Ba4SeS3 in Cmmm, no. 65, at T = 300 K by r2SCAN+rVV10 → κL along a 5.2 W/m·K, κL along b 4.8 W/m·K, c-axis lattice thermal conductivity 5.8 W/m·K
α-tin in Fd-3m, no. 227, at T = 600 K by r2SCAN → lattice thermal conductivity 9.9 W/m·K, kL (no isotope scattering) 10 W/m·K, polycrystalline lattice thermal conductivity (100 nm grain size) 4.0 W/m·K, phonon thermal diffusivity Dph 8.5 mm²/s, heat capacity at constant volume (Cv) 1.16 MJ/(m³ K), heat-capacity-weighted anharmonic linewidth (% of frequency) 1.8